{"compound": "hexagonal AlAuV4C2", "space_group": "P-6m2", "method": "r2SCAN meta-GGA", "magnetization M [μB/atom]": 0.00}
{"compound": "rhombohedral ThNF", "space_group": "R-3m", "method": "HSE06 hybrid DFT", "magnetization M [μB/atom]": 0.00}
{"compound": "RaPoO3", "space_group": "Imma", "method": "r2SCAN+rVV10", "magnetization M [μB/atom]": 0.00}
{"compound": "tetragonal TmOI", "space_group": "P4/nmm", "method": "vdW-DF-cx", "remark": "4f moments left out", "magnetization M [μB/atom]": 0.00}
{"compound": "Pu", "space_group": "I4/mmm", "method": "GGA-PBE", "magnetization M [μB/atom]": 0.00}
{"compound": "GaAlP2", "space_group": "I-42d", "method": "GGA-PBE", "magnetization M [μB/atom]": 0.00}
{"compound": "trigonal V2SmK2RbO8", "space_group": "P-3m1", "method": "r2SCAN+rVV10", "remark": "4f moments left out", "magnetization M [μB/atom]": 0.00}
{"compound": "tetragonal AlCa2Ge2", "space_group": "P4/mbm", "method": "GGA-PBEsol", "magnetization M [μB/atom]": 0.00}